Simulation summary

* Al13Cr4Ge4 (F-43m): r2SCAN meta-GGA magnetisation 0.086 T, spin polarisation at Fermi level -39 %
* TaNi9Al2 (P4/mmm): r2SCAN meta-GGA magnetisation 0.067 T, spin polarisation at Fermi level -76 %
* IrAgLi2Cl8 (P-1): r2SCAN meta-GGA magnetisation 0.019 T, spin polarisation at Fermi level -61 %
* tetragonal U3Si: r2SCAN meta-GGA magnetisation 0.25 T, spin polarisation at Fermi level 32 %
* Pu2Zr2O7 (Fd-3m): r2SCAN meta-GGA magnetisation 0.77 T
* PtNi8Ca3 (R-3m): r2SCAN meta-GGA magnetisation 0.21 T, spin polarisation at Fermi level -52 %
* NiSc6Sb2 (P-62m): r2SCAN meta-GGA magnetisation 0.25 T, spin polarisation at Fermi level 32 %
* CoAgKBr4 (I-4): r2SCAN+U+rVV10 magnetisation 0.16 T
* T-type Yb2S3: r2SCAN+rVV10 magnetisation 0.095 T, spin polarisation at Fermi level -39 %
* Al2YCeO6 (Imm2): r2SCAN+U magnetisation 0.11 T
* MoFe4Cu (F-43m): r2SCAN meta-GGA magnetisation 1.14 T, spin polarisation at Fermi level 47 %
* AmFr4O4 (C2/m): r2SCAN+rVV10 magnetisation 0.25 T
* SrCdMnF6 (P42nm): r2SCAN+U magnetisation 0.41 T
* TaCrInO6 (P42nm): r2SCAN+U magnetisation 0.23 T
* Co2BaSbF8 (P-1): r2SCAN+U magnetisation 0.31 T, spin polarisation at Fermi level -100 %
* RhNi6Mn (P4/mmm): r2SCAN meta-GGA magnetisation 1.21 T, spin polarisation at Fermi level -69 %
* WKF6 (P-1): r2SCAN+U magnetisation 0.098 T
* MnTlRbBr6 (P-31c): r2SCAN+U+rVV10 magnetisation 0.11 T
* Ni15Mn2La2 (R-3m): r2SCAN meta-GGA magnetisation 0.69 T, spin polarisation at Fermi level -58 %
* Ni2Mn2GeSi (Pmc21): r2SCAN meta-GGA magnetisation 0.98 T, spin polarisation at Fermi level -28 %
* Sr2CeTaO6 (P21/c): r2SCAN+U magnetisation 0.078 T
* PuNi2O6 (Pnnm): r2SCAN+U magnetisation 0.46 T, spin polarisation at Fermi level 100 %
* Mn2LaSi2B (P4/mmm): r2SCAN meta-GGA magnetisation 0.67 T, spin polarisation at Fermi level -4 %
* Co8Si (I4/mmm): r2SCAN meta-GGA magnetisation 1.66 T, spin polarisation at Fermi level -53 %